First-principles data

LaIr2B2C in I4/mmm by r²SCAN => volume of the conventional unit cell 157.5 Å³, number of formula units Z 2
PtNiSi in P4/nmm by PBEsol => volume of the unit cell 75.18 Å³, number of formula units Z 2, volume per atom 12.53 Å³
CaCdMg<sub>10</sub> in P6/mmm by LDA => cell volume (12 atoms) 288.0 Å³, volume per atom 24.00 Å³
Ti<sub>2</sub>As in P4/nmm by optB86b-vdW => unit cell volume (6 atoms) 94.75 Å³